With r2SCAN, we obtain for the 189Os Mössbauer effect in apatite-type Ba₅Os₃O₁₅Cl an Os Mössbauer isomer shift with respect to the ¹⁸⁹Ir source of -2.24 mm/s.